hexagonal Al4SiC4 by DFT-r2SCAN → Al 3p PDOS per atom integrated over occupied states 1.5, Si 3p PDOS per atom integrated over occupied states 2.0, C 2p PDOS per atom integrated over occupied states 3.9, C 2p-band center vs. VBM (occupied states) -3.21 eV
HfPd4Au3 in P4/mmm by DFT-r2SCAN → Hf 5d PDOS per atom integrated over occupied states 2.8, band center ε_5d − E_F of occupied Hf states -3.31 eV, Pd 4d PDOS per atom integrated over occupied states 9.3, band center ε_4d − E_F of occupied Pd states -2.72 eV, Au 5d PDOS per atom integrated over occupied states 9.7, band center ε_5d − E_F of occupied Au states -4.29 eV
Cu2Fe3VP6O24 in P1 by r2SCAN+U → Cu 3d PDOS per atom integrated over occupied states 9.2, Cu 3d-band center vs. VBM (occupied states) -3.64 eV, Fe 3d PDOS per atom integrated over occupied states 5.6, Fe 3d-band center vs. VBM (occupied states) -5.70 eV, V 3d PDOS per atom integrated over occupied states 2.8, V 3d-band center vs. VBM (occupied states) -4.52 eV
Ca3TeO4Br2 in Amm2 by DFT-r2SCAN → O 2p PDOS per atom integrated over occupied states 5.2, O 2p-band center vs. VBM (occupied states) -2.05 eV
SnNi3 in Pmmn by DFT-r2SCAN → Ni 3d PDOS per atom integrated over occupied states 8.9, band center ε_3d − E_F of occupied Ni states -1.78 eV, Sn 5s PDOS per atom integrated over occupied states 1.4, band center ε_5s − E_F of occupied Sn states -8.78 eV, Sn 5p PDOS per atom integrated over occupied states 3.1, band center ε_5p − E_F of occupied Sn states -4.42 eV
Y8S7 in Fm-3m by DFT-r2SCAN → Y 4d PDOS per atom integrated over occupied states 2.2, S 3p PDOS per atom integrated over occupied states 4.6, band center ε_3p − E_F of occupied S states -5.57 eV
NbRhIrIn in I-4m2 by DFT-r2SCAN → Nb 4d PDOS per atom integrated over occupied states 4.1, band center ε_4d − E_F of occupied Nb states -3.44 eV, Rh 4d PDOS per atom integrated over occupied states 8.3, band center ε_4d − E_F of occupied Rh states -3.12 eV, Ir 5d PDOS per atom integrated over occupied states 8.0, band center ε_5d − E_F of occupied Ir states -3.40 eV
C10H14AuF3N5O2P in P-1 by r2SCAN+rVV10 → O 2p PDOS per atom integrated over occupied states 4.7, O 2p-band center vs. VBM (occupied states) -3.29 eV, N 2p PDOS per atom integrated over occupied states 3.8, N 2p-band center vs. VBM (occupied states) -4.96 eV, H 1s PDOS per atom integrated over occupied states 0.6, H 1s-band center vs. VBM (occupied states) -5.81 eV
RhNb2Ti in P4mm by DFT-r2SCAN → Ti 3d PDOS per atom integrated over occupied states 2.8, band center ε_3d − E_F of occupied Ti states -1.66 eV, Nb 4d PDOS per atom integrated over occupied states 4.2, band center ε_4d − E_F of occupied Nb states -2.08 eV, Rh 4d PDOS per atom integrated over occupied states 8.3, band center ε_4d − E_F of occupied Rh states -3.24 eV
Ag2Au2Zn7 in C2/m by DFT-r2SCAN → Ag 4d PDOS per atom integrated over occupied states 9.9, band center ε_4d − E_F of occupied Ag states -5.60 eV, Au 5d PDOS per atom integrated over occupied states 9.8, band center ε_5d − E_F of occupied Au states -5.41 eV, Zn 3d PDOS per atom integrated over occupied states 10, band center ε_3d − E_F of occupied Zn states -7.99 eV
InEuI3 in Cmcm by r2SCAN+rVV10 → Eu 5d PDOS per atom integrated over occupied states 1.3, Eu 4f PDOS per atom integrated over occupied states 7.0, Eu 4f-band center vs. VBM (occupied states) -0.09 eV, In 5s PDOS per atom integrated over occupied states 2.0, In 5s-band center vs. VBM (occupied states) -4.45 eV, In 5p PDOS per atom integrated over occupied states 0.9
Sn4InAg3Ca2 in P-4m2 by DFT-r2SCAN → Sn 5s PDOS per atom integrated over occupied states 1.5, band center ε_5s − E_F of occupied Sn states -7.53 eV, Sn 5p PDOS per atom integrated over occupied states 3.3, band center ε_5p − E_F of occupied Sn states -2.85 eV
Ga4PdRh3La2 in P-4m2 by DFT-r2SCAN → Pd 4d PDOS per atom integrated over occupied states 9.2, band center ε_4d − E_F of occupied Pd states -3.71 eV, Ga 4s PDOS per atom integrated over occupied states 1.1, band center ε_4s − E_F of occupied Ga states -6.82 eV, Ga 4p PDOS per atom integrated over occupied states 2.0, band center ε_4p − E_F of occupied Ga states -2.94 eV
Sr4Cu3Mn2O4Se4 in C222 by DFT-r2SCAN → Cu 3d PDOS per atom integrated over occupied states 9.8, band center ε_3d − E_F of occupied Cu states -2.09 eV, Mn 3d PDOS per atom integrated over occupied states 5.1, band center ε_3d − E_F of occupied Mn states -3.60 eV, O 2p PDOS per atom integrated over occupied states 5.3, band center ε_2p − E_F of occupied O states -4.22 eV
BiCsO2 in C2/c by DFT-r2SCAN → Cs 5p PDOS per atom integrated over occupied states 5.9, Cs 5p-band center vs. VBM (occupied states) -7.49 eV, Bi 6s PDOS per atom integrated over occupied states 1.5, Bi 6s-band center vs. VBM (occupied states) -8.50 eV, Bi 6p PDOS per atom integrated over occupied states 1.6, Bi 6p-band center vs. VBM (occupied states) -2.84 eV
orthorhombic Bi2SiO5 in Cmc21 by DFT-r2SCAN → Bi 6s PDOS per atom integrated over occupied states 1.8, Bi 6s-band center vs. VBM (occupied states) -7.92 eV, Bi 6p PDOS per atom integrated over occupied states 1.3, Bi 6p-band center vs. VBM (occupied states) -3.50 eV, Si 3p PDOS per atom integrated over occupied states 0.9, Si 3p-band center vs. VBM (occupied states) -4.91 eV
MgY2BaO5 in Immm by DFT-r2SCAN → Ba 5p PDOS per atom integrated over occupied states 5.9, Ba 5p-band center vs. VBM (occupied states) -11.02 eV, Y 4d PDOS per atom integrated over occupied states 1.3, Y 4d-band center vs. VBM (occupied states) -2.09 eV, O 2p PDOS per atom integrated over occupied states 5.2, O 2p-band center vs. VBM (occupied states) -1.49 eV
PtCo2Rb2S4 in Fmmm by DFT-r2SCAN → Rb 4p PDOS per atom integrated over occupied states 6.0, Rb 4p-band center vs. VBM (occupied states) -11.94 eV, Co 3d PDOS per atom integrated over occupied states 7.7, Co 3d-band center vs. VBM (occupied states) -1.95 eV, Pt 5d PDOS per atom integrated over occupied states 8.7, Pt 5d-band center vs. VBM (occupied states) -3.59 eV
PtNbTi2 in Ama2 by DFT-r2SCAN → Ti 3d PDOS per atom integrated over occupied states 2.9, band center ε_3d − E_F of occupied Ti states -1.52 eV, Nb 4d PDOS per atom integrated over occupied states 4.4, band center ε_4d − E_F of occupied Nb states -2.00 eV, Pt 5d PDOS per atom integrated over occupied states 8.8, band center ε_5d − E_F of occupied Pt states -4.25 eV
YbCeS3 in Cmcm by DFT-r2SCAN → S 3p PDOS per atom integrated over occupied states 4.6, band center ε_3p − E_F of occupied S states -2.51 eV
TaVGaC in P-3m1 by DFT-r2SCAN → Ga 4p PDOS per atom integrated over occupied states 2.2, band center ε_4p − E_F of occupied Ga states -3.45 eV, C 2p PDOS per atom integrated over occupied states 3.3, band center ε_2p − E_F of occupied C states -4.95 eV
Pd8FeMn2 in C2/m by DFT-r2SCAN → Mn 3d PDOS per atom integrated over occupied states 5.4, band center ε_3d − E_F of occupied Mn states -3.18 eV, Fe 3d PDOS per atom integrated over occupied states 6.3, band center ε_3d − E_F of occupied Fe states -4.13 eV, Pd 4d PDOS per atom integrated over occupied states 9.4, band center ε_4d − E_F of occupied Pd states -2.76 eV
Nd(NO3)3·6H2O in P-1 by r2SCAN+rVV10 → N 2p PDOS per atom integrated over occupied states 1.8, N 2p-band center vs. VBM (occupied states) -7.62 eV, H 1s PDOS per atom integrated over occupied states 0.4, H 1s-band center vs. VBM (occupied states) -6.62 eV, Nd 5d PDOS per atom integrated over occupied states 1.1, Nd 5d-band center vs. VBM (occupied states) -3.53 eV
Ga4CuNi3Y2 in P-4m2 by DFT-r2SCAN → Ga 4s PDOS per atom integrated over occupied states 1.2, band center ε_4s − E_F of occupied Ga states -6.79 eV, Ga 4p PDOS per atom integrated over occupied states 2.5, band center ε_4p − E_F of occupied Ga states -2.89 eV